Simulation summary

| formula | symmetry | theory | ε2^inter(0.5 eV) | ε2^inter(0.75 eV) | ε2^inter(1 eV) | ε2^inter(1.25 eV) | ε2^inter(1.5 eV) | ε2^inter(2 eV) |
|---|---|---|---|---|---|---|---|---|
| Sr₂Ag₃Zn₄Sn | P4̄m2 | DFT (r2SCAN) | 108 | 57 | 32 | 29 | 22 | 19 |
| Y₂Cu₄AgGa₃ | P4̄m2 | DFT (r2SCAN) | 110 | 52 | 31 | 18 | 16 | 6.3 |
| Zr₃Ni₃Ga₈ | C2/m | DFT (r2SCAN) | 57 | 43 | 40 | 33 | 26 | 24 |
| Ca₂NiB₁₀ | Pbam | DFT (r2SCAN) | 5.6 | 2.7 | 2.8 | 5.5 | 13 | 18 |